Within r2SCAN, a random substitutional alloy of CoGa0.267Al0.733 (No. 221) is found to have a mixing energy of -0.6 meV/atom, an interaction parameter of -0.006 eV per shared site, a net spin moment of 0.00 μB/atom, a density of 7.06 g/cm³ and a volume above Vegard's law of 0.1 %.
Within r2SCAN+rVV10, a random alloy of Pb0.756Ge0.244Se (Fm-3m) (remark: The cell didn't keep the structure that is given, since the atoms of one kind of site moved 0.10 Å together, so its values are those of a distorted form) is found to have a mixing energy of 17.1 meV/atom, an interaction parameter of 0.186 eV per shared site, a density of 7.55 g/cm³ and a volume above Vegard's law of 2.9 %.
A random substitutional alloy of Mg0.625Zn0.375V2O4 (No. 88) was studied in r2SCAN+U, where its mixing energy equals -0.4 meV/atom, its interaction parameter equals -0.011 eV per shared site, its net spin moment equals 0.00 μB/atom, its density equals 4.57 g/cm³ and its volume above Vegard's law equals 0.0 %.
A random substitutional alloy of Pd0.033B0.967N (No. 194) was studied in r2SCAN+rVV10 (remark: The cell didn't keep the structure that is given, since its atoms moved up to 1.3 Å from their sites, the atoms of one kind of site moved 0.32 Å together and it was strained by 11%, so its values are those of a distorted form), where its mixing energy equals 53.6 meV/atom, its interaction parameter equals 3.325 eV per shared site, its net spin moment equals 0.02 μB/atom, its density equals 2.55 g/cm³ and its volume above Vegard's law equals 3.2 %.
Within r2SCAN+U, a random substitutional alloy of Fe0.25Ni0.75CO3 (No. 167) is found to have a mixing energy of 1.9 meV/atom, an interaction parameter of 0.050 eV per shared site, a net spin moment of 0.00 μB/atom, a density of 4.26 g/cm³ and a volume above Vegard's law of 0.0 %.
Within r2SCAN, a random substitutional alloy of Hf2Si0.5Ga0.5 (No. 140) is found to have a mixing energy of -1.1 meV/atom, an interaction parameter of -0.013 eV per shared site, a density of 11.79 g/cm³ and a volume above Vegard's law of 0.1 %.
A random substitutional alloy of Cu2ZnSn0.5Ge0.5S4 (No. 31) was studied in r2SCAN, where its mixing energy equals 3.7 meV/atom, its interaction parameter equals 0.119 eV per shared site, its density equals 4.51 g/cm³ and its volume above Vegard's law equals 0.1 %.
A random substitutional alloy of Lu0.75Zr0.25Ge2 (No. 63) was studied in r2SCAN, where its mixing energy equals -2.9 meV/atom, its interaction parameter equals -0.047 eV per shared site, its density equals 8.52 g/cm³ and its volume above Vegard's law equals -0.4 %.
A random substitutional alloy of Mn1.25Sc3.75Ge3 (No. 193) was studied in r2SCAN, where its mixing energy equals 30.8 meV/atom, its interaction parameter equals 0.263 eV per shared site, its net spin moment equals 0.57 μB/atom, its density equals 4.94 g/cm³ and its volume above Vegard's law equals 3.7 %.